Calculated properties

Within DFT (r2SCAN), the 99Ru nuclear gamma resonance (NGR) spectrum of V5Ru6Ge [P2/m] is found to have an average Mössbauer isomer shift (IS) referenced to ruthenium metal of -0.07 mm/s.
The 99Ru nuclear gamma resonance (NGR) spectrum of La2Ru3Ga5 [Ibam] was studied in DFT (r2SCAN), where its average Mössbauer isomer shift (IS) referenced to ruthenium metal equals -0.38 mm/s.